- KPuVO₅ (space group C2/c): DFT (r2SCAN) effective density of valence states at 300 K 9.4e+20 per cm³, distance to the next valence band of its spin 0.23 eV, distance to the valence top of the other spin 1.75 eV
- K₇SrBi₂B₁₅O₃₀ (space group R32): r2SCAN shifted to the HSE06 gap refractive index at long wavelengths 1.59, electronic permittivity 2.54, refractive index at 589 nm 1.61, birefringence at long wavelengths 0.004, birefringence at 589 nm 0.004, Abbe number 46
- NaAuO₂ (sodium aurate) (space group Cmcm), electrons: r2SCAN with spin–orbit coupling Seebeck coefficient at 600 K (doping 1e+18 per cm³) -657 μV/K, Seebeck coefficient at 600 K (doping 1e+19 per cm³) -459 μV/K, Seebeck coefficient at 600 K (doping 1e+20 per cm³) -266 μV/K, Seebeck coefficient at 600 K (doping 1e+21 per cm³) -106 μV/K
- SnGeS₃, sheet, +3% biaxial strain in its plane: DFT (LDA) calculated smallest direct gap 1.830 eV